## NiPtTe3 [R-3m]
r2SCAN+rVV10 results
optical reflectivity R at 450 nm: 54 %
optical reflectivity R at 550 nm: 58 %
optical reflectivity R at 633 nm: 59 %
optical reflectivity R at 650 nm: 59 %

## Ca2Au3In [Fmmm]
r2SCAN results
optical reflectivity R at 450 nm: 62 %
optical reflectivity R at 550 nm: 56 %
optical reflectivity R at 633 nm: 53 %
optical reflectivity R at 650 nm: 57 %

## FeRh4Ge2 [R-3m]
r2SCAN results
optical reflectivity R at 450 nm: 51 %
optical reflectivity R at 550 nm: 55 %
optical reflectivity R at 633 nm: 56 %
optical reflectivity R at 650 nm: 55 %

## ScNbSnC [P-6m2]
r2SCAN results
optical reflectivity R at 450 nm: 44 %
optical reflectivity R at 550 nm: 52 %
optical reflectivity R at 633 nm: 52 %
optical reflectivity R at 650 nm: 53 %

## Zr3Bi [P4/mmm]
r2SCAN results
optical reflectivity R at 450 nm: 52 %
optical reflectivity R at 550 nm: 53 %
optical reflectivity R at 633 nm: 54 %
optical reflectivity R at 650 nm: 54 %

## Mg3PtGa3Si2 [P-62m]
r2SCAN results
optical reflectivity R at 450 nm: 60 %
optical reflectivity R at 550 nm: 58 %
optical reflectivity R at 633 nm: 62 %
optical reflectivity R at 650 nm: 61 %

## Pt6Cu2Al [P42/mnm]
r2SCAN results
optical reflectivity R at 450 nm: 61 %
optical reflectivity R at 550 nm: 66 %
optical reflectivity R at 633 nm: 69 %
optical reflectivity R at 650 nm: 70 %

## La3Ni6Ga2 [Im-3m]
r2SCAN results
optical reflectivity R at 450 nm: 53 %
optical reflectivity R at 550 nm: 60 %
optical reflectivity R at 633 nm: 67 %
optical reflectivity R at 650 nm: 68 %

## Y4GaN3 [P63/mmc]
r2SCAN results
optical reflectivity R at 450 nm: 29 %
optical reflectivity R at 550 nm: 29 %
optical reflectivity R at 633 nm: 35 %
optical reflectivity R at 650 nm: 36 %

## Y5PtAg4 [P4/mmm]
r2SCAN results
optical reflectivity R at 450 nm: 33 %
optical reflectivity R at 550 nm: 40 %
optical reflectivity R at 633 nm: 52 %
optical reflectivity R at 650 nm: 56 %

## Mg4Rh7Sb6 [Im-3m]
r2SCAN results
optical reflectivity R at 450 nm: 51 %
optical reflectivity R at 550 nm: 55 %
optical reflectivity R at 633 nm: 55 %
optical reflectivity R at 650 nm: 55 %

## CaY3Zn2 [P4/mmm]
r2SCAN results
optical reflectivity R at 450 nm: 45 %
optical reflectivity R at 550 nm: 54 %
optical reflectivity R at 633 nm: 56 %
optical reflectivity R at 650 nm: 56 %

## CaPd4Ga2 [P42/mnm]
r2SCAN results
optical reflectivity R at 450 nm: 57 %
optical reflectivity R at 550 nm: 59 %
optical reflectivity R at 633 nm: 61 %
optical reflectivity R at 650 nm: 62 %

## V6WCo [Pm-3]
r2SCAN results
optical reflectivity R at 450 nm: 63 %
optical reflectivity R at 550 nm: 64 %
optical reflectivity R at 633 nm: 67 %
optical reflectivity R at 650 nm: 68 %

## Pd4CuTe [Cmcm]
r2SCAN results
optical reflectivity R at 450 nm: 53 %
optical reflectivity R at 550 nm: 60 %
optical reflectivity R at 633 nm: 62 %
optical reflectivity R at 650 nm: 62 %

## BaSrPdAu [Amm2]
r2SCAN results
optical reflectivity R at 450 nm: 46 %
optical reflectivity R at 550 nm: 41 %
optical reflectivity R at 633 nm: 50 %
optical reflectivity R at 650 nm: 52 %

## SrMg4In15 [P4/mmm]
r2SCAN results
optical reflectivity R at 450 nm: 86 %
optical reflectivity R at 550 nm: 88 %
optical reflectivity R at 633 nm: 88 %
optical reflectivity R at 650 nm: 89 %

## CaRhCuGe2 [I-4m2]
r2SCAN results
optical reflectivity R at 450 nm: 36 %
optical reflectivity R at 550 nm: 38 %
optical reflectivity R at 633 nm: 55 %
optical reflectivity R at 650 nm: 60 %

## Hf2GaC [R3m]
r2SCAN results
optical reflectivity R at 450 nm: 41 %
optical reflectivity R at 550 nm: 42 %
optical reflectivity R at 633 nm: 49 %
optical reflectivity R at 650 nm: 49 %

## ZrGa3Al2 [Cmmm]
r2SCAN results
optical reflectivity R at 450 nm: 65 %
optical reflectivity R at 550 nm: 60 %
optical reflectivity R at 633 nm: 62 %
optical reflectivity R at 650 nm: 63 %

## Mg3Pt [P63/mmc]
r2SCAN results
optical reflectivity R at 450 nm: 59 %
optical reflectivity R at 550 nm: 58 %
optical reflectivity R at 633 nm: 58 %
optical reflectivity R at 650 nm: 60 %

## BaCuGe [P-6m2]
r2SCAN results
optical reflectivity R at 450 nm: 27 %
optical reflectivity R at 550 nm: 63 %
optical reflectivity R at 633 nm: 65 %
optical reflectivity R at 650 nm: 65 %

## La2In5Bi5 [C2/m]
r2SCAN+rVV10 results
optical reflectivity R at 450 nm: 64 %
optical reflectivity R at 550 nm: 65 %
optical reflectivity R at 633 nm: 66 %
optical reflectivity R at 650 nm: 66 %

## VFeRuGe [F-43m]
r2SCAN results
optical reflectivity R at 450 nm: 55 %
optical reflectivity R at 550 nm: 53 %
optical reflectivity R at 633 nm: 56 %
optical reflectivity R at 650 nm: 57 %

## Mg3Ag2Sn [P4/mmm]
r2SCAN results
optical reflectivity R at 450 nm: 77 %
optical reflectivity R at 550 nm: 84 %
optical reflectivity R at 633 nm: 85 %
optical reflectivity R at 650 nm: 84 %

## Ta13Mo3 [Amm2]
r2SCAN results
optical reflectivity R at 450 nm: 49 %
optical reflectivity R at 550 nm: 49 %
optical reflectivity R at 633 nm: 50 %
optical reflectivity R at 650 nm: 51 %

## Y8GeSi3Te4 [R-3m]
r2SCAN+rVV10 results
optical reflectivity R at 450 nm: 33 %
optical reflectivity R at 550 nm: 35 %
optical reflectivity R at 633 nm: 39 %
optical reflectivity R at 650 nm: 39 %

## LuPtP [P-6m2]
r2SCAN results
optical reflectivity R at 450 nm: 39 %
optical reflectivity R at 550 nm: 44 %
optical reflectivity R at 633 nm: 46 %
optical reflectivity R at 650 nm: 45 %

## Ba2Ir2Ga5 [P4/mmm]
r2SCAN results
optical reflectivity R at 450 nm: 42 %
optical reflectivity R at 550 nm: 39 %
optical reflectivity R at 633 nm: 38 %
optical reflectivity R at 650 nm: 37 %

## Y2Rh5P2 [P4/mmm]
r2SCAN results
optical reflectivity R at 450 nm: 55 %
optical reflectivity R at 550 nm: 58 %
optical reflectivity R at 633 nm: 58 %
optical reflectivity R at 650 nm: 58 %

## MgNiPdIn [F-43m]
r2SCAN results
optical reflectivity R at 450 nm: 44 %
optical reflectivity R at 550 nm: 54 %
optical reflectivity R at 633 nm: 50 %
optical reflectivity R at 650 nm: 50 %

## Ba4IrBr4 [C2/m]
r2SCAN+rVV10 results
optical reflectivity R at 450 nm: 25 %
optical reflectivity R at 550 nm: 21 %
optical reflectivity R at 633 nm: 18 %
optical reflectivity R at 650 nm: 17 %